Calculated properties

Q: What does RPBE give for orthorhombic PbGeSi (space group Imma)?
A: The cell volume V is 359.6 Å³ and the number of atoms in the cell is 12.

Task: estimate the DFT-PBEsol result for Bi5SbO8S (space group P1).
Answer: cell volume V (Z = 1) 266.7 Å³

Task: estimate the DFT (LDA) result for CrB-type NiB.
Answer: cell volume V 61.30 Å³ and number of formula units Z 4

Q: What does PBE+D3(BJ) give for rhombohedral HAsO3 (space group R-3)?
A: The cell volume V (hexagonal axes, Z = 6) is 272.4 Å³ and the volume per atom is 9.080 Å³.

Q: What does DFT (r2SCAN) give for orthorhombic As2Te5 (space group Fdd2) (remark: doubtful: it relaxed to a cell whose proportions differ from the given one's by over 8%)?
A: The cell volume V (Z = 8) is 2444 Å³ and the volume per atom is 43.65 Å³.

Task: estimate the r²SCAN+rVV10 result for orthorhombic Ba2MgSb2 (space group Ibam).
Answer: cell volume V (Z = 4) 748.8 Å³ and volume per atom 37.44 Å³

Task: estimate the hybrid DFT (HSE06) result for CuAg4Au3Al (space group Cm).
Answer: cell volume V 300.4 Å³ and number of formula units Z 2

Q: What does DFT (LDA) give for As4S3 (space group R-3m) (remark: doubtful: it relaxed to a cell whose proportions differ from the given one's by over 8%)?
A: The cell volume V (hexagonal axes) is 415.9 Å³ and the number of formula units Z is 3.

Task: estimate the PET-MAD-S 1.6 (machine-learned potential) result for FeB-type TiSi.
Answer: cell volume V (8 atoms) 118.6 Å³

Task: estimate the DFT (LDA) result for monoclinic KSeO2Cl (space group P21/m).
Answer: cell volume V 201.8 Å³, number of atoms in the cell 10 and volume per atom 20.18 Å³

Q: What does rev-vdW-DF2 give for rhombohedral ZrNI (space group R-3m)?
A: The cell volume V (hexagonal axes) is 378.4 Å³ and the number of atoms in the cell is 18.

Task: estimate the DFT (r2SCAN) result for tetragonal Zr4CoIr (space group I422).
Answer: cell volume V 233.5 Å³, number of atoms in the cell 12 and volume per atom 19.46 Å³